Calculated properties

α-UO3 (P-3m1) / DFT (r2SCAN) / mass per unit volume: 9.29 g/cc / decomposition energy ΔEd (compound minus competing phases): 66 meV atom⁻¹ / atomization energy per atom: 6.67 eV per atom; vs experimental value: density = 8.34 g/cm³ (UO3(I), hexagonal, calculated from X-ray cell, X-ray diffraction)
CuMnS2 (C2/m) / DFT (r2SCAN) / mass per unit volume: 4.86 g/cc / decomposition energy ΔEd (compound minus competing phases): 76 meV atom⁻¹ / atomization energy per atom: 3.89 eV per atom / N(EF): 0.24 per eV per atom
CdZnSe2 (Pmc21) / hybrid DFT (HSE06) / mass per unit volume: 5.371 g/cc / average nearest-neighbor distance ⟨dNN⟩: 2.517 Å / lattice constant a: 4.165 Å / b-axis length: 7.275 Å / c-axis length: 6.852 Å / mean bond length between the Cd site and its 4 nearest neighbours: 2.650 Å
uranium diarsenide (UAs2) (Pnma) / DFT (r2SCAN) / mass per unit volume: 9.69 g/cc
Ag8InSbBi2 (P-4m2), 1 + 1 superlattice / DFT (r2SCAN) / mass per unit volume: 9.979 g/cc / average nearest-neighbor distance ⟨dNN⟩: 2.943 Å / lattice constant a: 5.582 Å / c-axis length: 8.103 Å / average distance between Sb and its 16 nearest neighbours: 3.347 Å / average distance between In and its 16 nearest neighbours: 3.330 Å
a-Zr0.48Si0.26Hf0.17La0.09Ox / r²SCAN+rVV10 (remark: a learned potential made the glass) / dens.: 5.50 g/cc
Sc2SeS (P63/mmc) / DFT (r2SCAN) / mass per unit volume: 4.41 g/cc / atomization energy per atom: 5.40 eV per atom / N(EF): 0.351 per eV per atom
Li2PdIn (F-43m) / DFT (r2SCAN) / mass per unit volume: 6.08 g/cc / decomposition energy ΔEd (compound minus competing phases): -35 meV atom⁻¹ / atomization energy per atom: 2.93 eV per atom / N(EF): 0.35 per eV per atom